Crystal, Symmetry, Case, Functional, Result, expt.
KTlAg2Br6 (potassium thallium silver bromide), "R3, rhombohedral", -, r2SCAN+rVV10, energy separation between the two highest valence bands 0.00 eV, -
NiAs-type nickel bismuthide, -, -, PBEsol+SOC, electron-phonon coupling strength 0.36; proportion of the total e-ph coupling strength λ carried by the three lowest-lying branches 35 %; SC transition temperature (Tc) 0.00 K; superconducting critical temperature T_c (anisotropic calculation) 0.14 K; electronic heat capacity coefficient renormalised by electron-phonon coupling 4.6 mJ/(K² mol of formula units); density of states at the Fermi level for both spins 0.71 per eV per atom, superconducting temperature 4.25 K (B8_1)
Sr-Pt-Ga compound Sr2PtGa10, "I4/mmm, tetragonal", -, DFT-r2SCAN, reflectance at 450 nm 59 %; reflectance at 550 nm 56 %; reflectance at 633 nm 55 %; reflectance at 650 nm 55 %, -
Sc-Au compound ScAu4, "I4/m, tetragonal", -, DFT-r2SCAN, electron-phonon coupling strength 0.21; proportion of the total e-ph coupling strength λ carried by the three lowest-lying branches 31 %; SC transition temperature (Tc) 0.00 K; superconducting critical temperature T_c (anisotropic calculation) 0.00 K; electronic heat capacity coefficient renormalised by electron-phonon coupling 4.2 mJ/(K² mol of formula units); density of states at the Fermi level for both spins 0.29 per eV per atom, -
Ca-Au-Zn compound Ca2Au7Zn, "P-4m2, tetragonal", -, DFT-r2SCAN, E_f -0.49 eV per atom, -
ZnBa2SbN, "P21/m, monoclinic", -, HSE06+SOC, n_i at 600 K 9.1e+15 per cm³; n_i at 900 K 3.7e+17 per cm³, -
Nb-Zn compound NbZn4, "Imma, orthorhombic", -, DFT-r2SCAN, PDOS(E_F) of niobium 4d orbitals per eV per atom of Nb 1.31; PDOS(E_F) of zinc 3d orbitals per eV per atom of Zn 0.013, -
Hf-Mn-Ga compound Hf2Mn3Ga, "R-3m, rhombohedral", "neutral antisite Hf on the Mn sublattice, 24-atom host supercell", r2SCAN-L, density of states N(E) averaged over approximately E_F ± 0.4 eV 0.888 states/eV per atom, -